Simulation summary

| formula | symmetry | functional | atomic volume [Å³ per atom] |
|---|---|---|---|
| Ba₃AsN | P6₃/m | r²SCAN+rVV10 | 30.1 |